Within GAM, Ti3Co4 in I4/mmm is found to have a net magnetic moment of 0.76 μB per atom.
orthorhombic RbSr<sub>2</sub>BiO<sub>5</sub> in Immm, orthorhombic was studied in r2SCAN, where its net magnetic moment equals 0.00 μB per atom.
Within r2SCAN, orthorhombic GaAl<sub>2</sub>N<sub>3</sub> in Cmc2<sub>1</sub>, orthorhombic is found to have a net magnetic moment of 0.00 μB per atom.
Within r2SCAN, Gd7YO12 in I212121 is found to have a net magnetic moment of 0.35 μB per atom.
tetragonal Co<sub>4</sub>Rh in I4/m, tetragonal (+2% biaxial strain in the (001) plane) was studied in PBEsol+SOC, where its net magnetic moment equals 1.53 μB per atom.
Within r2SCAN+U, monoclinic Ca<sub>6</sub>Co<sub>5</sub>O<sub>15</sub> in C2, monoclinic is found to have a net magnetic moment of 0.04 μB per atom.
orthorhombic YAg in Cmcm, orthorhombic was studied in r2SCAN, where its net magnetic moment equals 0.00 μB per atom.
Within r2SCAN, cubic Ga<sub>3</sub>TiN<sub>4</sub> in Pm-3m, cubic (remark: the magnetic order is undecided) is found to have a net magnetic moment of 0.10 μB per atom.
Fe3Pd4Co in I4/mmm was studied in HISS (remark: doubtful: the run may have ended in a false, metastable or unconverged electronic or spin state), where its net magnetic moment equals 1.68 μB per atom.
tetragonal tristrontium aluminate in I4/mmm, tetragonal was studied in r2SCAN+rVV10, where its net magnetic moment equals 0.00 μB per atom.
tetragonal Ba<sub>2</sub>SrTi<sub>2</sub>O<sub>7</sub> in I4/mmm, tetragonal was studied in r2SCAN+rVV10, where its net magnetic moment equals 0.00 μB per atom.
Within r2SCAN, YHf2Co9 in R-3m is found to have a net magnetic moment of 0.97 μB per atom.